Computed values

Ca2 Cr1 O7 P1 (Cm); HSE06; largest sphere-integrated Cr moment magnitude 0.77 Bohr magnetons